DFT results

According to r2SCAN+U, monoclinic AgVP₂O₇ [P2₁/c, no. 14] has a field gradient Vzz (Ag) of -7.81 ×10²¹ V/m², a field gradient's asymmetry (Ag) of 0.14, a field gradient Vzz (V) of -8.35 ×10²¹ V/m², a field gradient's asymmetry (V) of 0.16, a quadrupole coupling size (V) of 10.5 MHz and a highest NQR line (V) of 2.24 MHz. At the PBEsol with spin–orbit coupling level, cubic Co₂PdTe₄ [Fd3̄m, no. 227] shows an electron phonon coupling lambda of 0.26, a three lowest branches share of lambda of 21 %, a superconducting temperature of 0.00 K, a superconducting temperature anisotropic of 0.00 K, a Sommerfeld coefficient with phonon enhancement of 7.2 mJ/(K² mol of formula units) and a states of both spins at Fermi level of 0.35 per eV per atom. According to r2SCAN+U, LiSm2FeO6 [R-3] has a mean electron effective mass of 3.40 m_e. According to CHGNet 0.3.0 (machine-learned potential), rhombohedral TiIn₂AlO₆ [R3, no. 146] has an elastic constant C44 of 50.85 GPa, a Poisson's ratio (Hill average) of 0.341, a longitudinal speed of sound in a polycrystal of 5.900 km/s, a transverse speed of sound in a polycrystal of 2.900 km/s and an elastic Debye temperature of 433.0 K. At the r2SCAN+rVV10 level, orthorhombic AuInSnSe₃ [Cmcm, no. 63] shows a mean Bader charge (Au) of -0.13 e, a mean Bader charge (In) of 1.24 e, a mean Bader charge (Sn) of 1.01 e and a mean Bader charge (Se) of -0.71 e. According to r2SCAN, orthorhombic YNbNi [Pmmn, no. 59] has a formation energy of -0.16 eV/atom. At the PET-OMat-S (machine-learned potential) level, Si replacing As in tetragonal In₄NPAs₂ [P4̄2m, no. 111] (1 in 8) shows a substitution energy of 1.42 eV. At the r2SCAN with HSE06 band edges level, Ga vacancy in AgGaSiS4 [I-4] (in the growth that favours it most) (remark: further charges may be stable) shows a formation energy with Fermi level in mid gap of 1.89 eV. At the HSE06 level, rhombohedral PdAu [R3̄m, no. 166] (4 + 4 superlattice) shows a theoretical band gap of 0.00 eV. At the HSE06 level, the triclinic Tl₄Ta₂S₁₁ (110) surface [P1̄, no. 2] (top layer TlS₃, then Tl, from the bulk band edges) shows a surface electron affinity of 3.19 eV. At the r2SCAN level, double perovskite LiSr₂ReO₆ [I4/m, no. 87] shows a shear modulus of 40.4 GPa, a Young's modulus of 107 GPa, a Poisson ratio of 0.32, a density of 6.33 g/cm³, a hydrostatic bulk modulus of 98.7 GPa and a universal anisotropy index of 0.47. At the r2SCAN+DMFT at 600 K, paramagnetic level, orthorhombic MnFe₂N₃ [Imm2, no. 44] (double counting: following, bands: r2scan, kelvin: 600) shows a paramagnet's gap by DMFT of 0.0 eV. At the r2SCAN level, orthorhombic zinc nitride fluoride [Pna2₁, no. 33] shows a strongest Raman line of 90 cm-1, a strongest Raman line percent of area of 29, a strongest Raman line efficiency of 140 ×10⁻⁹ per cm per sr, a total Raman efficiency of 470 ×10⁻⁹ per cm per sr and a mean electronic permittivity of 3.38. At the LDA level, Cs2Au2HfSe4 [C222] shows a volume of 28.4 Å³/atom. At the r2SCAN+D4 level, triclinic BaSrCuAsO [P1̄, no. 2] (remark: doubtful: a label or description may not fit the structure that was computed) shows an energy relative to the Pm order with 57% unlike pairs of 5.155 meV/atom. According to DD-RSH-CAM, a Cu vacancy defect in monoclinic LaCuTeS [P2₁/c, no. 14] has a transition level above valence band (0/-1) of 0.01 eV and a transition level below conduction band (0/-1) of 1.08 eV. According to PET-OMat-S (machine-learned potential), orthorhombic Sc₂ZrAuCu₂Al₃ [Amm2, no. 38] has a lowest optical phonon at the zone centre (negative if imaginary) of 103.5 cm⁻¹. According to r2SCAN+rVV10, monoclinic Sr₂YHfAs₄ [P2/m, no. 10] has a formation energy of -1.39 eV/atom. According to r2SCAN, orthorhombic MgCdSeTe [I2₁2₁2₁, no. 24] has a bulk modulus of 44 GPa. At the LDA level, trigonal Hf₃Ti₂Se₉Te [P3m1, no. 156] shows a density of states within about 0.4 eV of the Fermi level of 0.277 states/eV per atom. At the SOGGA11-X level, monoclinic InAl₄AsPSb₃ [Cm, no. 8] shows a theoretical band gap of 3.04 eV. According to r2SCAN, cubic Cs₂KCuF₆ [Fm3̄m, no. 225] has a mean Bader basin volume (Cs) of 33.0 Å³, a mean Bader basin volume (K) of 17.8 Å³, a mean Bader basin volume (Cu) of 7.0 Å³ and a mean Bader basin volume (F) of 14.7 Å³. At the r2SCAN level, monoclinic Ba₄PtSn [C2/c, no. 15] shows a nearest neighbours (Ba–Pt) of 3.19 Å and a nearest neighbours (Ba–Sn) of 3.55 Å. According to r2SCAN+rVV10, HfSe₃(001) covered by CoPt(100) has a shortest distance across of 2.46 Å and an interface dipole of -0.25 eV. At the r2SCAN level, hexagonal Cs₂HfGe₃O₉ [P6₃/m, no. 176] shows a vibrational free energy (50 K) of 64 meV/atom, a vibrational free energy (100 K) of 61 meV/atom, a vibrational free energy (200 K) of 47 meV/atom, a vibrational free energy (298 K) of 25 meV/atom, a vibrational free energy (600 K) of -78 meV/atom and a vibrational free energy (1000 K) of -270 meV/atom. According to r2SCAN, orthorhombic Zr₃Fe₄Ge₄ [Immm, no. 71] has a plasma frequency of 1.81 eV, a rms Fermi velocity of 2.02 ×10⁵ m/s, a resistivity times mean free path of 32.3 ×10⁻¹⁶ Ω m², a lowest plasma frequency of 1.42 eV, a highest plasma frequency of 2.03 eV and a resistivity times mean free path along best axis of 24.5 ×10⁻¹⁶ Ω m². According to r2SCAN+U+rVV10, trigonal MnHfBr₆ [P3̄1c, no. 163] has a mean Bader basin volume (Mn) of 12.1 Å³, a mean Bader basin volume (Hf) of 12.4 Å³ and a mean Bader basin volume (Br) of 35.5 Å³. According to r2SCAN, monoclinic Co₃RhIr₂ [P2₁/m, no. 11] has a states at Fermi level with spin-orbit coupling of 0.96 per eV per atom and a cohesive energy with spin-orbit coupling of 5.29 eV/atom. According to PBEsol+SOC, trigonal ZrVBr₆ [P3̄1m, no. 162] (at 1.5 GPa) has a largest spin moment on one atom of 2.336 μB and a largest orbital moment on one atom, in size of 0.004 μB. According to r2SCAN+rVV10 and r2SCAN, monoclinic zirconium triselenide [P2₁/m, no. 11] has an electron Frohlich coupling of 0.548, an electron polaron binding of 15 meV, an electron polaron mass of 0.49 m_e, a hole Frohlich coupling of 0.467, a hole polaron binding of 12 meV and a hole polaron mass of 0.63 m_e. According to r2SCAN, monoclinic Lu₂Bi₄O₉ [C2/m, no. 12] has a volume of 15.2 Å³/atom. According to r2SCAN+rVV10, tetragonal Ga₂TeSe₂ [I4₁md, no. 109] has a field gradient Vzz (Ga) of -4.66 ×10²¹ V/m², a field gradient's asymmetry (Ga) of 0.38, a quadrupole coupling size (Ga) of 19.3 MHz, a highest NQR line (Ga) of 9.87 MHz, a field gradient Vzz (Te) of -54.1 ×10²¹ V/m² and a field gradient's asymmetry (Te) of 0.43.